Simulation summary

Ta3Mo2 [I4/mmm]
functional: r2SCAN
volume: 16.9 Å³/atom